Simulation summary

Q: What does PBEsol+DMFT give for TiSnSe4 (space group C2/m) ((100)-plane biaxial strain: -1.2%)?
A: The largest local d moment surviving at long times in the paramagnet is 0.039 Bohr magnetons, the maximum instantaneous local moment of a d shell is 1.454 Bohr magnetons and the quasiparticle mass renormalization is 1.024.

Q: What does r²SCAN+rVV10 give for NaZn2(SO3)2(OH)·H2O (space group P-1)?
A: The O 2p orbital occupancy per atom is 5.0 and the occupied O 2p band centre relative to the VBM is -3.88 eV.

Task: estimate the r²SCAN result for N substituting for O (6-fold site) in La2CuO4 (space group Cmce) (1 in 16).
Answer: substitution energy E_sub 4.10 eV

Q: What does r²SCAN+rVV10 with HSE06 band edges give for cubic GaSb(110) grown on hexagonal MoTe2(0001)?
A: The barrier height for holes going from GaSb to MoTe2 is 0.518 eV and the barrier height for electrons going from MoTe2 to GaSb is -0.0764 eV.

Q: What does r²SCAN+rVV10 give for TiVSi (space group P4/nmm) (remark: doubtful: it includes the strain energy of another functional's geometry)?
A: The E_f is -0.73 eV per atom.

Task: estimate the HSE result for VWSe2S2 (space group P-6m2).
Answer: calculated minimum direct band gap 1.27 eV and calculated fundamental gap including spin–orbit effects 0.71 eV

Task: estimate the r²SCAN+rVV10 result for C16H13NO4S (space group P-1).
Answer: energy above the convex hull 225 meV/atom, atomization energy per atom 5.15 eV per atom and D_calc 1.56 g/cm^3

Task: estimate the r²SCAN+rVV10 result for CuCoMnSe3 (space group P2_1/m).
Answer: net spin moment 0.22 μB/atom

Task: estimate the RS-DDH result for VH4O2BrCl (space group Cm) (remark: not the ground state).
Answer: largest atomic spin magnetic moment 2.676 Bohr magnetons

Q: What does r²SCAN+rVV10 with HSE06 band edges give for Al on Ge's site in Ag2CdGeTe2Se2 (space group C2) (in the growth that favours it most)?
A: The formation energy E_f of the defect with charge 0 for a Fermi level at the top of the valence band is 1.00 eV and the formation energy E_f of the defect with charge -1 for a Fermi level at the top of the valence band is 1.06 eV.

Task: estimate the r²SCAN result for Ti3C2Bi (space group P63/mmc).
Answer: hyperbolic window width 0.00 eV and average interband contribution to Im(ε) in the 800–2500 nm range 34

Q: What does r²SCAN+rVV10 give for W2TiMoS8 (space group P3m1)?
A: The lattice parameter a is 3.209 Å, the cell parameter along the c axis is 24.70 Å, the D_calc is 5.792 g/cm^3, the nearest-neighbor distance averaged over all atoms is 2.411 Å, the minimum distance from W to its nearest neighbors is 2.415 Å and the distance from W to its farthest first-shell neighbor is 2.416 Å.

Task: estimate the HSE result for SiO2-MgO glass (molar ratio 66:34) (remark: a learned potential made the glass).
Answer: calculated electronic gap counting tail states 5.552 eV

Q: What does HSE give for ordered Pb2AsS3I0.5Cl0.5 (space group Pmn2_1)?
A: The calculated VBM–CBM gap is 2.50 eV.

Q: What does GGA-PBEsol give for MnRuAl (space group P4/nmm) (remark: without LO-TO splitting)?
A: The highest-frequency Γ mode without LO–TO splitting is 378 cm⁻¹.

Q: What does r²SCAN give for BaTiNiP2 (space group I-4m2)?
A: The elastic constant C11 is 142 GPa, the elastic constant C12 is 50.9 GPa, the elastic constant C13 is 48.4 GPa, the elastic constant C33 is 108 GPa, the elastic constant C44 is 35.7 GPa and the elastic constant C66 is 49.6 GPa.

Q: What does HSE06 + SOC give for valence-band holes in ZnBeS2 (space group I-42d)?
A: The S at carrier concentration 1e+18 cm⁻³ and T = 900 K is 739 μV K⁻¹, the S at carrier concentration 1e+19 cm⁻³ and T = 900 K is 541 μV K⁻¹, the S at carrier concentration 1e+20 cm⁻³ and T = 900 K is 345 μV K⁻¹ and the S at carrier concentration 1e+21 cm⁻³ and T = 900 K is 165 μV K⁻¹.

Task: estimate the r²SCAN+rVV10 result for the CaF2(111)/Pt(111) interface (remark: this method failed a lab check: a work of adhesion's change between two substrates).
Answer: reversible work per unit area to separate the interface into two free surfaces 0.510 J m-2, adhesion energy W_ad (capped at twice the metal's surface energy) 0.507 J m-2 and contact angle 139 deg

Task: estimate the r²SCAN result for LiTi2S4 (space group C2/m).
Answer: net spin moment 0.00 μB/atom

Q: What does r²SCAN give for a neutral H vacancy (site 1 of 2) in KCuH2 (space group C2/m) (periodic cell with 32 atoms)?
A: The mean outward NN displacement Δr around the defect is 0.068 Å and the maximum atomic displacement in the host lattice is 0.080 Å.

Task: estimate the r²SCAN result for Y2MgHfO6 (space group R3).
Answer: first-neighbor distance r(Hf–O) 2.04 Å, first-neighbor distance r(Mg–O) 2.08 Å and first-neighbor distance r(Y–O) 2.22 Å

Task: estimate the r²SCAN shifted to the HSE06 gap result for CsNa2GaF6 (space group R3).
Answer: direct absorption onset at α = 1 μm⁻¹ 8.30 eV, calculated onset energy in excess of the band gap E_g 0.24 eV, direct absorption onset at α = 10 μm⁻¹ 8.93 eV, 589 nm absorption coefficient due to k-conserving transitions 0.00 per μm and limiting efficiency of a 0.5-micrometre-thick solar cell based on the direct absorption spectrum 0.0 %

Task: estimate the r²SCAN result for rhombohedral Ni3Se2.
Answer: unscreened plasma energy ħω_pl 3.3 eV, ⟨v_F²⟩^(1/2) 0.37 ×10⁶ m/s, total DOS at the Fermi level (both spins) 0.44 per eV per atom, total e–ph coupling constant 0.15, transport electron-phonon coupling constant 0.16 and phonon energy at 50% of the integrated transport EPC strength λ_tr 21 meV

Q: What does GGA-PBEsol give for InGaAlP3 (space group P3m1) ((0001)-plane biaxial strain: +0.5%)?
A: The lowest zone-center optical phonon frequency (negative if imaginary) is 57.44 cm⁻¹, the average lattice thermal conductivity at 300 K is 31.24 W/mK, the κ_L perpendicular to c at 300 K is 35.48 W/mK, the phonon thermal conductivity along the c-axis at 300 K is 22.76 W/mK and the directionally averaged lattice thermal conductivity at 300 K without isotope scattering is 31.75 W/mK.

Q: What does r²SCAN+rVV10 give for Si0.21C0.45N0.26H0.08 glass (2.887 g/cm3) (remark: a learned potential made the glass; the alloy has partly unmixed)?
A: The constant-volume specific heat (harmonic approximation, 100 K) is 0.138 J g⁻¹ K⁻¹, the constant-volume specific heat (harmonic approximation, 150 K) is 0.288 J g⁻¹ K⁻¹, the constant-volume specific heat (harmonic approximation, 200 K) is 0.442 J g⁻¹ K⁻¹, the constant-volume specific heat (harmonic approximation, 250 K) is 0.588 J g⁻¹ K⁻¹, the constant-volume specific heat (harmonic approximation, 300 K) is 0.721 J g⁻¹ K⁻¹ and the constant-volume specific heat (harmonic approximation, 400 K) is 0.939 J g⁻¹ K⁻¹.

Q: What does r²SCAN shifted to the HSE06 gap give for LiMnNp2O8 (space group Cmmm)?
A: The calculated onset energy in excess of the band gap E_g is 0.59 eV, the direct absorption onset at α = 10 μm⁻¹ is 3.72 eV, the 589 nm absorption coefficient due to k-conserving transitions is 0.00 per μm and the limiting efficiency of a 0.5-micrometre-thick solar cell based on the direct absorption spectrum is 5.7 %.

Q: What does r²SCAN give for SrAgNbO4 (space group C2/c)?
A: The D_calc is 5.20 g/cm^3, the energy relative to competing phases is 71 meV/atom and the atomization energy per atom is 5.68 eV per atom.

Q: What does r²SCAN give for Ti6WRu5 (space group Immm)?
A: The unscreened intraband plasma energy is 4.98 eV, the lowest of the three principal unscreened plasma energies is 4.87 eV, the lowest plasmon energy ħω_pl is 11.20 eV, the α_s (opaque sample) is 41 %, the visible light transmittance of a 10 nm film is 10 % and the hyperbolic window width is 0.00 eV.

Task: estimate the r²SCAN and r²SCAN+rVV10 result for Al3AsTe3 (space group Cm) (remark: signs depend on the cell's orientation).
Answer: r42^ion 0.44 pm/V, r23^ion -0.05 pm/V, r31^ion 0.18 pm/V, r53^ion -0.16 pm/V, r21^ion 0.29 pm/V and r62^ion 0.08 pm/V

Q: What does r²SCAN give for Cr2Rh3Pt4 (space group C2/m)?
A: The absolute value of the spin moment μ_S at the Cr site (SOC included) is 2.90 Bohr magnetons.

Task: estimate the r²SCAN + SOC result for valence-band holes in inverse spinel Mg2SnO4 (space group Imma).
Answer: S at carrier concentration 1e+18 cm⁻³ and T = 900 K 872 μV K⁻¹, S at carrier concentration 1e+19 cm⁻³ and T = 900 K 674 μV K⁻¹, S at carrier concentration 1e+20 cm⁻³ and T = 900 K 476 μV K⁻¹ and S at carrier concentration 1e+21 cm⁻³ and T = 900 K 276 μV K⁻¹

Task: estimate the r²SCAN result for TiPt5Sb (space group P4/mmm).
Answer: reflectance at 450 nm 64 %, reflectance at 550 nm 66 %, reflectance at 633 nm 62 % and reflectance at 650 nm 61 %